[r2SCAN+rVV10] triclinic C12H11N3OS in P-1, No. 2: occupation n_2p per N atom = 3.4, normalized first moment of the occupied N 2p projected density of states about the VBM = -4.83 eV, occupation n_3p per S atom = 3.7, normalized first moment of the occupied S 3p projected density of states about the VBM = -3.54 eV
[r2SCAN+rVV10] monoclinic C9H5N2NiS2 in C2/c, No. 15: occupation n_1s per H atom = 0.6, normalized first moment of the occupied H 1s projected density of states about the VBM = -7.21 eV, occupation n_3p per S atom = 4.2, normalized first moment of the occupied S 3p projected density of states about the VBM = -3.48 eV
[r2SCAN] La3Pd3In2Sn in Amm2: occupation n_5s per In atom = 1.1, mean energy of the filled indium 5s states measured from the Fermi level = -5.43 eV, occupation n_5p per In atom = 2.1, mean energy of the filled indium 5p states measured from the Fermi level = -2.04 eV, occupation n_5s per Sn atom = 1.3, mean energy of the filled tin 5s states measured from the Fermi level = -7.42 eV
[r2SCAN] BaBi2Mo4O16 in C2/c: occupation n_4d per Mo atom = 3.4, normalized first moment of the occupied Mo 4d projected density of states about the VBM = -3.99 eV, occupation n_2p per O atom = 4.8, normalized first moment of the occupied O 2p projected density of states about the VBM = -2.38 eV
[r2SCAN] orthorhombic Sn2CuNi in Pmma, No. 51: occupation n_3d per Ni atom = 9.0, mean energy of the filled nickel 3d states measured from the Fermi level = -2.10 eV, occupation n_3d per Cu atom = 9.7, mean energy of the filled copper 3d states measured from the Fermi level = -3.24 eV, occupation n_5s per Sn atom = 1.6, mean energy of the filled tin 5s states measured from the Fermi level = -7.22 eV
[r2SCAN] V6MoFe5 in Immm: occupation n_3d per V atom = 3.9, mean energy of the filled vanadium 3d states measured from the Fermi level = -2.27 eV, occupation n_4d per Mo atom = 5.5, mean energy of the filled molybdenum 4d states measured from the Fermi level = -2.64 eV, occupation n_3d per Fe atom = 6.7, mean energy of the filled iron 3d states measured from the Fermi level = -3.05 eV
[r2SCAN] V4SbSe8 in I-4m2: occupation n_3d per V atom = 3.7, mean energy of the filled vanadium 3d states measured from the Fermi level = -1.80 eV, occupation n_5s per Sb atom = 1.7, mean energy of the filled antimony 5s states measured from the Fermi level = -9.72 eV, occupation n_5p per Sb atom = 2.6, occupation n_4p per Se atom = 4.5
[r2SCAN+rVV10] monoclinic Cu2CeTl2Se4 in C2/m, No. 12: occupation n_6s per Tl atom = 1.9, normalized first moment of the occupied Tl 6s projected density of states about the VBM = -5.00 eV, occupation n_6p per Tl atom = 1.0, occupation n_5d per Ce atom = 2.2, occupation n_4f per Ce atom = 1.1, normalized first moment of the occupied Ce 4f projected density of states about the VBM = -1.08 eV